Simulation summary

At the r²SCAN level, LaCoNi<sub>2</sub> (R3m) shows a real part ε<sub>1</sub> of the complex permittivity for 633 nm light of -1.1 and an imaginary part of the dielectric function at 633 nm of 19.